HSE06 hybrid DFT predicts that W2C [Pnnm] has a unit cell volume of 73.78 Å³ and a number of atoms in the cell of 6. HSE06 hybrid DFT predicts that Fe<sub>8</sub>Ga<sub>2</sub>AlZn [P-1] has a cell volume of 153.9 Å³, a number of formula units Z of 1 and a volume per atom of 12.82 Å³. r2SCAN meta-GGA predicts that Ho<sub>2</sub>S<sub>3</sub> [R-3c] has a volume of the conventional unit cell (hexagonal axes, 30 atoms) of 745.5 Å³ and a volume per atom of 24.85 Å³. r2SCAN meta-GGA gives Ce<sub>2</sub>Al<sub>3</sub>Sn<sub>3</sub> [Pmmm] a unit cell volume of 187.3 Å³ and a number of formula units Z of 1. revPBE predicts that double perovskite Cs2TlAgBr6 has a unit-cell volume of 1539 Å³, a number of atoms in the cell of 40 and a volume per atom of 38.47 Å³. r2SCAN+U gives MnZrCl<sub>6</sub> [R-3] a unit cell volume (hexagonal axes) of 722.4 Å³, a number of atoms in the cell of 24 and a volume per atom of 30.10 Å³. MACE-MPA-0+D3(BJ) (machine-learned potential) predicts that Ba<sub>2</sub>HgAsSb [P2<sub>1</sub>/m] has a unit cell volume of 358.0 Å³ and a number of atoms in the cell of 10. r2SCAN meta-GGA predicts that BaMgPt2In [I-4m2] has a unit cell volume of 234.2 Å³ and a number of atoms in the cell of 10.